{"formula": "Fe2Ta4TiV", "sg": "P4/mmm", "xc": "r2SCAN", "unit-cell volume [Å³]": 121.2, "number of formula units Z": 1}
{"formula": "AlAu3Pd", "sg": "C2/m", "xc": "EAM (force field)", "unit-cell volume [Å³]": 330.7, "number of atoms in the cell": 20}
{"formula": "F6PtSr", "sg": "Fm-3m", "xc": "SevenNet-0 (machine-learned potential)", "unit-cell volume (Z = 4) [Å³]": 670.2}
{"formula": "Mo4Ti", "sg": "R-3m", "xc": "r2SCAN+rVV10", "unit-cell volume (hexagonal axes, Z = 3) [Å³]": 232.6}